{"formula": "sulvanite-type Cu3TaSe4", "sg": "P-43m, #215", "xc": "HSE06 hybrid DFT", "net magnetic moment [μB per formula unit]": 0.00}
{"formula": "NaFe(CN2)2", "sg": "Pnnm, #58", "xc": "r2SCAN meta-GGA", "magnetic moment per formula unit [μB]": 0.00}